DFT results

Boltzmann equation in the hybrid HSE06 gives HfTa2ON4 (No. 63) (temperature: 300, grain: 20) a direction-averaged lattice thermal conductivity κ_lat at 300 K from the HSE06 phonon BTE of 7.75 W/m·K, a lattice contribution to the thermal conductivity at 300 K, minimized over direction (Boltzmann equation, HSE06 hybrid functional) of 7.19 W/m·K, a HSE06 Boltzmann-transport lattice thermal conductivity anisotropy (highest/lowest direction) at 300 K of 1.22, an average phonon linewidth as a percentage of frequency at 300 K from a BTE calculation at the HSE06 level of 2.31 %, a ratio of coherences' conductivity κ_C to total lattice thermal conductivity at 300 K (Boltzmann equation, HSE06) of 4.52 % and a HSE06 mean lattice thermal conductivity κ_lat at 300 K including boundary scattering in 20 nm grains of 3.1 W/m·K.